{"compound": "half-Heusler FeSbTa", "method": "r2SCAN", "net magnetic moment [μB/formula unit]": 0.00}
{"compound": "orthorhombic Ba₂Sn", "space_group": "Pnma, orthorhombic", "method": "r2SCAN+rVV10", "net moment [μB/formula unit]": 0.00}
{"compound": "orthorhombic Ba₄Rh", "space_group": "Cmce, orthorhombic", "method": "r2SCAN", "remark": "the magnetic order is undecided", "total magnetic moment per formula unit [μB]": 0.39}
{"compound": "orthorhombic BeCsSe₃Y", "space_group": "Cmcm, orthorhombic", "method": "r2SCAN", "total magnetic moment [μB per formula unit]": 0.00}
{"compound": "Sr2SiO4", "space_group": "I4/mmm", "method": "r2SCAN", "net moment [μB/formula unit]": 0.00}
{"compound": "trigonal CrK₂O₂", "space_group": "P-3m1, trigonal", "method": "HSE06", "remark": "another spin order may be lower", "net moment per formula unit [μB]": 3.02}
{"compound": "orthorhombic Fe₂Pt₃", "space_group": "Fdd2, orthorhombic", "method": "HSE06", "net magnetisation [μB per formula unit]": 8.04}
{"compound": "triclinic sulphur monoxide", "space_group": "P-1, triclinic", "method": "r2SCAN+rVV10", "magnetic moment per formula unit [μB]": 0.00}
{"compound": "L10 NiMn", "space_group": "P4/mmm", "method": "PBEsol", "remark": "other calculations of this phase find no net moment", "total magnetic moment per formula unit [μB]": 4.33}
{"compound": "orthorhombic Cr₂PtW", "space_group": "Ama2, orthorhombic", "method": "PBEsol", "remark": "another spin order may be lower", "total magnetic moment per formula unit [μB]": 0.68}
{"compound": "tetragonal Ag₂GeMgTe₄", "space_group": "I-42m, tetragonal", "method": "HSE06", "magnetic moment [μB/formula unit]": 0.00}
{"compound": "orthorhombic CaMnO₈Pa₂", "space_group": "Cmmm, orthorhombic", "method": "r2SCAN", "magnetic moment per formula unit [μB]": 0.00}